Calculations on P₂Se₆Sn₂ in P2₁/c with r²SCAN+rVV10 yield a computed EP at the smallest direct gap of 0.27 eV.

Calculations on B₃Ca₄NaO₉ in Ama2 with DFT-r2SCAN yield a ΔHf of -3.01 eV atom⁻¹.

Calculations on BaZnSn in P63/mmc with the RPA on formation and cohesion (on PBEsol's orbitals) yield an atomisation energy per atom within the random phase approximation (RPA) of 2.60 eV atom⁻¹.

Calculations on TlPSe2S in P42/mnm with DFT-HSE06 yield a computed direct gap Eg^dir of 1.89 eV.